Calculated properties

| compound | space group | case | functional | result | measured |
|---|---|---|---|---|---|
| FeNi2 | C2/m | - | DFT-r2SCAN | hull distance 72 meV atom⁻¹; cohesive energy 4.71 eV atom⁻¹; density of states at the Fermi level 0.77 per eV per atom; bare electronic specific heat coefficient γ 5.46 mJ/(mol K²); crystal density 8.72 g/cm^3 | FeNi2 (awaruite, Pm-3m): density 8.1 g/cm³ (natural mineral, specific gravity, minor Co, S and SiO2) |
| SrMgAgIn₂ | Imm2 | - | DFT-r2SCAN | hull distance 74 meV atom⁻¹; cohesive energy 2.62 eV atom⁻¹; density of states at the Fermi level 0.49 per eV per atom; bare electronic specific heat coefficient γ 5.80 mJ/(mol K²); crystal density 5.66 g/cm^3 | - |
| palladium (Pd) | I4/mmm | - | DFT-r2SCAN | hull distance 50 meV atom⁻¹; cohesive energy 4.05 eV atom⁻¹; density of states at the Fermi level 1.43 per eV per atom; bare electronic specific heat coefficient γ 3.37 mJ/(mol K²); crystal density 11.75 g/cm^3 | Pd (Fm-3m): cohesive energy 90.4 kcal/mol, Sommerfeld coefficient 9.4 mJ/(mol K²); Pd (fcc, Fm-3m): density 11.99 g/cm³ (293 K) |
| TaTiN₂ | P6̄2m | - | PBEsol+DMFT | Sommerfeld coefficient γ 7.048 mJ/(mol K²) | - |
| HfNbAu | P4/nmm | (100) surface plane, 6.8 Å thick | PBEsol+DMFT | Sommerfeld coefficient γ 8.025 mJ/(mol K²) | - |
| Ti₂FeIr | Fm3̄m | - | PBEsol+DMFT | Sommerfeld coefficient γ 22.508 mJ/(mol K²) | - |
| Mg₃Pd₂Sn₂ | C2/m | - | DFT-r2SCAN | hull distance 59 meV atom⁻¹; cohesive energy 3.29 eV atom⁻¹; density of states at the Fermi level 0.29 per eV per atom; bare electronic specific heat coefficient γ 4.76 mJ/(mol K²); crystal density 6.36 g/cm^3; formation energy with SOC -0.453 eV atom⁻¹ | - |
| CoAu₄Zn₅ | P4/mmm | - | DFT-r2SCAN | hull distance 32 meV atom⁻¹; cohesive energy 2.74 eV atom⁻¹; density of states at the Fermi level 0.21 per eV per atom; bare electronic specific heat coefficient γ 5.0 mJ/(mol K²); crystal density 13.05 g/cm^3; formation energy with SOC -0.173 eV atom⁻¹ | - |